Computed values

Q: What does DFT (r2SCAN) give for SrPtGe2 (R-3m)?
A: The field gradient Vzz (Sr) is 1.89 ×10²¹ V/m², the field gradient's asymmetry (Sr) is 0.00, the quadrupole coupling size (Sr) is 14.0 MHz, the highest NQR line (Sr) is 2.33 MHz and the field gradient's asymmetry (Ge) is 0.00.

Task: estimate the DFT (r2SCAN) result for La2NiSn (No. 62).
Answer: field gradient Vzz (Ni) 11.0 ×10²¹ V/m², field gradient's asymmetry (Ni) 0.32, quadrupole coupling size (Ni) 43.0 MHz, highest NQR line (Ni) 21.8 MHz, field gradient Vzz (Sn) 2.71 ×10²¹ V/m² and field gradient's asymmetry (Sn) 0.31

Q: What does r2SCAN+U give for RaMn(CO3)F2 (No. 176)?
A: The field gradient Vzz (Ra) is 6.72 ×10²¹ V/m², the field gradient's asymmetry (Ra) is 0.00, the field gradient Vzz (Mn) is -4.16 ×10²¹ V/m², the field gradient's asymmetry (Mn) is 0.00, the quadrupole coupling size (Mn) is 33.2 MHz and the highest NQR line (Mn) is 9.97 MHz.

Task: estimate the r2SCAN+rVV10 result for Ba2CdSe3 (No. 62).
Answer: field gradient Vzz (Cd) -1.39 ×10²¹ V/m² and field gradient's asymmetry (Cd) 0.11

Q: What does DFT (r2SCAN) give for CsK3Zn2H8 (No. 164)?
A: The field gradient Vzz (Cs) is -15.8 ×10²¹ V/m², the field gradient's asymmetry (Cs) is 0.00, the quadrupole coupling size (Cs) is 1.31 MHz, the highest NQR line (Cs) is 0.280 MHz, the field gradient Vzz (Zn) is 0.165 ×10²¹ V/m² and the field gradient's asymmetry (Zn) is 0.00.

Task: estimate the DFT (r2SCAN) result for LiYCu2As2 (No. 164).
Answer: field gradient Vzz (Li) 0.03 ×10²¹ V/m², field gradient Vzz (Y) 0.21 ×10²¹ V/m², field gradient's asymmetry (Y) 0.00, field gradient Vzz (Cu) 2.54 ×10²¹ V/m², field gradient's asymmetry (Cu) 0.00 and quadrupole coupling size (Cu) 13.5 MHz

Q: What does DFT (r2SCAN) give for ScNi12 (No. 139)?
A: The field gradient Vzz (Sc) is -0.33 ×10²¹ V/m², the field gradient's asymmetry (Sc) is 0.00, the quadrupole coupling size (Sc) is 1.73 MHz and the highest NQR line (Sc) is 0.372 MHz.

Task: estimate the DFT (r2SCAN) result for Ca2OTe (No. 129).
Answer: field gradient Vzz (O) -1.45 ×10²¹ V/m², field gradient's asymmetry (O) 0.00, quadrupole coupling size (O) 0.901 MHz, highest NQR line (O) 0.270 MHz, field gradient Vzz (Te) -2.31 ×10²¹ V/m² and field gradient's asymmetry (Te) 0.00

Q: What does r2SCAN+rVV10 give for CaAgSeBr (No. 166)?
A: The field gradient Vzz (Ag) is -0.63 ×10²¹ V/m², the field gradient's asymmetry (Ag) is 0.00, the field gradient Vzz (Ca) is 0.73 ×10²¹ V/m², the field gradient's asymmetry (Ca) is 0.00, the quadrupole coupling size (Ca) is 0.719 MHz and the highest NQR line (Ca) is 0.154 MHz.

Q: What does r2SCAN+rVV10 give for BaCd2P2 (P-3m1)?
A: The field gradient Vzz (Ba) is -2.24 ×10²¹ V/m², the field gradient's asymmetry (Ba) is 0.00, the quadrupole coupling size (Ba) is 12.8 MHz, the highest NQR line (Ba) is 6.39 MHz, the field gradient Vzz (Cd) is 2.64 ×10²¹ V/m² and the field gradient's asymmetry (Cd) is 0.00.

Q: What does DFT (r2SCAN) give for HfZnGe2 (No. 129)?
A: The field gradient Vzz (Hf) is 3.02 ×10²¹ V/m², the field gradient's asymmetry (Hf) is 0.00, the quadrupole coupling size (Hf) is 246 MHz, the highest NQR line (Hf) is 52.8 MHz, the field gradient Vzz (Zn) is -0.07 ×10²¹ V/m² and the field gradient's asymmetry (Zn) is 0.00.

Task: estimate the DFT (r2SCAN) result for CrFe2Ir9 (No. 123).
Answer: field gradient Vzz (Cr) -0.71 ×10²¹ V/m², field gradient's asymmetry (Cr) 0.00, quadrupole coupling size (Cr) 2.57 MHz, highest NQR line (Cr) 1.28 MHz and field gradient's asymmetry (Fe) 0.00